Calculated properties

Ga$_4$Si$_3$GeO$_{14}$ in R$\bar{3}$m by r2SCAN -> cell volume V (hexagonal axes) 593.9 Å³, number of atoms in the cell 66
AgScS$_2$ in R3m by PBE -> conventional cell volume (hexagonal axes, Z = 3) 253.5 Å³, volume per atom 21.12 Å³